DFT results

Formula	Symmetry	Method	Result
Al2CuGa	P4/mmm, No. 123	r2SCAN	mean Bader basin volume (Cu) 17.4 Å³; mean Bader basin volume (Ga) 18.5 Å³; mean Bader basin volume (Al) 11.8 Å³
AlGa2Sc2	P4/mbm, No. 127	r2SCAN	mean Bader basin volume (Sc) 12.2 Å³; mean Bader basin volume (Ga) 25.8 Å³; mean Bader basin volume (Al) 17.1 Å³
Ca2Pd3ZnSi4	P-4m2	r2SCAN	mean Bader basin volume (Ca) 13.2 Å³; mean Bader basin volume (Pd) 21.9 Å³; mean Bader basin volume (Zn) 15.0 Å³; mean Bader basin volume (Si) 16.9 Å³
AgAu2Nb	P4/mmm, No. 123	r2SCAN	mean Bader basin volume (Nb) 14.2 Å³; mean Bader basin volume (Ag) 16.2 Å³; mean Bader basin volume (Au) 19.5 Å³
Ag2SnTeSe2	Cmc21	r²SCAN+rVV10	mean Bader basin volume (Ag) 24.3 Å³; mean Bader basin volume (Sn) 23.7 Å³; mean Bader basin volume (Te) 39.5 Å³; mean Bader basin volume (Se) 31.6 Å³
RhSi2YZn	I-4m2, No. 119	r2SCAN	mean Bader basin volume (Y) 14.9 Å³; mean Bader basin volume (Rh) 19.9 Å³; mean Bader basin volume (Zn) 12.9 Å³; mean Bader basin volume (Si) 17.1 Å³
IrAu2Zn3	Cmmm	r2SCAN	mean Bader basin volume (Ir) 18.6 Å³; mean Bader basin volume (Au) 19.2 Å³; mean Bader basin volume (Zn) 10.9 Å³
AlSe2TeY4	P2/m, No. 10	r²SCAN+rVV10	mean Bader basin volume (Y) 17.1 Å³; mean Bader basin volume (Al) 35.7 Å³; mean Bader basin volume (Te) 38.6 Å³; mean Bader basin volume (Se) 32.7 Å³
Al2CuNiRh4	P4/mmm, No. 123	r2SCAN	mean Bader basin volume (Ni) 10.2 Å³; mean Bader basin volume (Rh) 18.0 Å³; mean Bader basin volume (Cu) 10.4 Å³; mean Bader basin volume (Al) 5.3 Å³
K2Np3O14Te2	P-1, No. 2	r²SCAN+U	mean Bader basin volume (K) 20.0 Å³; mean Bader basin volume (Np) 14.3 Å³; mean Bader basin volume (Te) 21.2 Å³; mean Bader basin volume (O) 16.1 Å³
AuLa4O7	C2/m, No. 12	r2SCAN	mean Bader basin volume (La) 18.6 Å³; mean Bader basin volume (Au) 19.7 Å³; mean Bader basin volume (O) 13.8 Å³
Co2GaY2	Immm, No. 71	r2SCAN	mean Bader basin volume (Y) 16.4 Å³; mean Bader basin volume (Co) 19.8 Å³; mean Bader basin volume (Ga) 21.7 Å³
Ga4InTe7	Pmn2_1, No. 31	r²SCAN+rVV10	mean Bader basin volume (In) 33.4 Å³; mean Bader basin volume (Ga) 17.7 Å³; mean Bader basin volume (Te) 41.8 Å³
Ag6IrF12	R-3	r2SCAN	mean Bader basin volume (Ag) 18.2 Å³; mean Bader basin volume (Ir) 12.4 Å³; mean Bader basin volume (F) 13.4 Å³
Sc11Rh4Al9	Cmmm	r2SCAN	mean Bader basin volume (Sc) 11.9 Å³; mean Bader basin volume (Rh) 25.7 Å³; mean Bader basin volume (Al) 23.9 Å³
Fe2Ni9Sb	P4/mmm, No. 123	r2SCAN	mean Bader basin volume (Fe) 10.2 Å³; mean Bader basin volume (Ni) 11.2 Å³; mean Bader basin volume (Sb) 16.0 Å³